First-principles data

According to DFT-r2SCAN, cubic CdSe (space group Fm-3m) has an interband transition threshold of 1.84 eV, a solar absorptance of an opaque sample of 68 %, a visible transmittance T<sub>vis</sub> at a film thickness of 10 nm of 55 % and a ⟨ε<sub>2</sub>^inter⟩ (800–2500 nm) of 0.02.
According to DD-r2SCANH with spin-orbit coupling, rhombohedral GaCdSbS (space group R3m) has a DD-r²SCANH E<sub>g</sub>(min. direct) − E<sub>g</sub>(fundamental) of 0.00 eV.
At the DFT-r2SCAN level, orthorhombic Zn<sub>2</sub>NiMg<sub>2</sub> (space group Ibam) shows an ε″ (interband, 3 eV) of 13 and an ε″ (interband, 5 eV) of 2.8.
At the r2SCAN+rVV10 level, 1T-PdTe<sub>2</sub> shows an E<sub>exfol</sub> of 39.21 meV/Å².
At the DFT-r2SCAN level, CuZnRhO4 (space group Imma) (at 600 K) shows a 50% thermal conductivity accumulation frequency at 100 nm grain size of 84 cm⁻¹ and a 90% thermal conductivity accumulation frequency at 100 nm grain size of 215 cm⁻¹.
At the DFT-r2SCAN level, monoclinic PbSnPd<sub>6</sub>In<sub>4</sub> (space group C2/m) shows a mean atomic volume of 18.2 Å³ per atom.
According to r2SCAN+rVV10, C18H10Ca2CuO14 (space group P-1) has a ∂E<sub>g</sub>/∂p of 6.7 meV/GPa, a computed bandgap volume deformation potential α<sub>V</sub> of -0.17 eV, a computed direct band gap deformation potential ∂E<sub>g</sub>,dir/∂ln V of 0.78 eV and a bulk modulus of 25.8 GPa.
At the DFT-HSE06 level, an arsenic interstitial (As<sub>i</sub>) in cubic AlGa<sub>7</sub>As<sub>8</sub> (space group F-43m) shows a ZPL for capture of a valence-band hole (initial charge state 0) of 0.85 eV and a relaxation energy for hole capture in charge state 0 of 0.53 eV.
At the DFT-r2SCAN level, monoclinic Mo<sub>2</sub>ScO<sub>7</sub>F (space group P2/c) shows an rms displacement u<sub>rms</sub> of O along [100] at T = 298 K of 0.106 Å, an rms displacement of O along the b axis at 298 K of 0.091 Å, a 298 K rms displacement ⟨u_c²⟩^(1/2) of oxygen atoms of 0.086 Å, an rms displacement u<sub>rms</sub> of F along [100] at T = 298 K of 0.068 Å, an rms displacement of F along the b axis at 298 K of 0.134 Å and a 298 K rms displacement ⟨u_c²⟩^(1/2) of fluorine atoms of 0.133 Å.
At the DFT-HSE06 level, orthorhombic Al<sub>5</sub>Rh<sub>6</sub>Ti (space group Cmmm) shows an average DOS within approximately ±0.4 eV of the Fermi level of 0.328 states/eV per atom.
At the DFT-r2SCAN level, tetragonal PdVZr<sub>2</sub>N (space group P4/mmm) shows a modulus of rigidity of 90.7 GPa, a Young's modulus E of 232 GPa, a negative ratio of transverse to axial strain of 0.28, a ρ of 7.48 g/cm3, a bulk modulus of 175 GPa and a universal elastic anisotropy (A<sub>U</sub>) of 0.43.
According to DFT (LDA), tetragonal NbSi<sub>2</sub>C<sub>3</sub> (space group I-4m2) has an average DOS within approximately ±0.2 eV of the Fermi level of 0.446 states/eV per atom.